Computed values

* Fe3 Mo6 N2 Ni1 [P2_1]: DFT (r2SCAN) net moment per formula unit 7.90 μB
* BaSrUCoO6 [F-43m]: GAM (remark: another spin order may be lower) total spin moment per formula unit 3.02 μB
* V4Re2Si4O25 [P-1]: r2SCAN+rVV10 net moment per formula unit 0.00 μB
* Pd8 Ta1 [I4/mmm]: OFR2 total magnetic moment 0.00 μB per formula unit
* Al1 Li1 Mg2 Se4 [I-4]: HSEsol total spin moment 0.00 μB/formula unit
* CdV2O6 [Cm]: r2SCAN+rVV10 magnetic moment 0.00 μB/formula unit
* Cr1 Ir6 Mn1 [P-6m2]: r2SCAN+rVV10 magnetic moment per formula unit 3.06 μB
* As1 Sb1 Se2 U2 [P2_1/m]: PBEsol+SOC (remark: another spin order may be lower) magnetic moment per formula unit 3.75 μB
* Al1 Fe5 Sb2 [I4/mmm]: DFT (r2SCAN) (remark: the magnetic order is undecided) total spin moment 11.86 μB per formula unit
* Co5 Sc6 Zn1 [Immm]: DFT (r2SCAN) total spin moment 2.44 μB per formula unit
* CuFeCr4Se8 [F-43m]: DFT (r2SCAN) magnetic moment 7.0 μB/formula unit
* Mn2 O5 Rb4 [C2/c]: PBE+U (remark: another spin order may be lower) net magnetic moment 8.00 μB/formula unit
* Co1 Mg1 O4 Rh1 [Imma]: DFT (r2SCAN) total spin moment 0.00 μB per formula unit
* B2 iron monoaluminide: DFT (r2SCAN) (remark: other calculations of this phase find no net moment) net moment 0.79 μB/formula unit
* Co1 Sc2 Sn6 [Cmmm]: r2SCAN+rVV10 total magnetic moment 0.00 μB per formula unit
* Ru3Nb3Te8 [R3]: r2SCAN+rVV10 (remark: the magnetic order is undecided) magnetic moment 0.00 μB/formula unit
* K2Cu2Zr3Se8 [C2/m]: DFT (PBE) total spin moment per formula unit 0.00 μB
* Fe2 O4 Sr1 [P-31m]: DFT (r2SCAN) magnetic moment 0.00 μB per formula unit
* Ca4 Ge6 Ir7 [Im-3m]: DFT (r2SCAN) magnetic moment per formula unit 0.00 μB
* C2 K1 Lu1 O6 [R-3m]: DFT (r2SCAN) magnetic moment per formula unit 0.00 μB
* Hf1 S1 Se2 Sn1 [Pnma]: HSE06+D3 total magnetic moment 0.00 μB/formula unit
* Ni1 O2 Tl1 [P6_3/mmc]: PBE+U (remark: another spin order may be lower) total magnetic moment 1.31 μB/formula unit
* Li2Y2Mn3O10 [I4/mmm]: DFT (r2SCAN) (remark: another spin order may be lower) magnetic moment per formula unit 9.0 μB
* Al4 Gd1 Sc4 Y1 [P-42_1m]: DFT (r2SCAN) magnetic moment 0.00 μB per formula unit